Computed values

[PBEsol+DMFT] Co1 Re2 Sn3 (Cmmm, orthorhombic), in the unit cell of Mn2CoSn3: electronic heat capacity coefficient γ = 21.516 mJ/(mol K²)
[PBEsol+DMFT] CoV, (110) film, about 10 Å thick, with Ru for the outermost Co: electronic heat capacity coefficient γ = 19.846 mJ/(mol K²)
[r2SCAN] Ba7Ge(BO3)6 (R-3): isochoric heat capacity (50 K) = 138 J/(mol K), isochoric heat capacity (100 K) = 288 J/(mol K), isochoric heat capacity (200 K) = 454 J/(mol K), isochoric heat capacity (298 K) = 550 J/(mol K), isochoric heat capacity (600 K) = 694 J/(mol K), isochoric heat capacity (1000 K) = 755 J/(mol K)
[r2SCAN] Ge1 Hf4 Si1 (I422, tetragonal): energy above hull = 3 meV/atom, cohesive energy = 6.42 eV/atom, states at Fermi level = 0.38 per eV per atom, unenhanced Sommerfeld coefficient = 5.34 mJ/(mol K²), density = 11.95 g/cm³, formation energy with spin-orbit coupling = -0.751 eV/atom
[r2SCAN] Gd2S3-type Sc2O3: isochoric heat capacity (50 K) = 7.5 J/(mol K), isochoric heat capacity (100 K) = 30.5 J/(mol K), isochoric heat capacity (200 K) = 73.0 J/(mol K), isochoric heat capacity (298 K) = 95.0 J/(mol K), isochoric heat capacity (600 K) = 116.0 J/(mol K), isochoric heat capacity (1000 K) = 121.5 J/(mol K); vs observed: Sc2O3 (cubic, Ia-3): heat capacity 94 J/(mol K)
[PBEsol+DMFT] C1 P2 V2 (C2/m, monoclinic): electronic heat capacity coefficient γ = 5.600 mJ/(mol K²)
[r2SCAN, quasi-harmonic to first order, at constant pressure, with the electrons' part, if any] O12 Ru2 Y5 (C2/m, monoclinic): heat capacity at constant pressure at 300 K by r2SCAN = 372 J/(mol K)
[PBEsol+DMFT] C1 N1 Ti1 Zr1 (R3m, rhombohedral), -0.8% uniaxial deformation along [1-100]: electronic heat capacity coefficient γ = 3.172 mJ/(mol K²)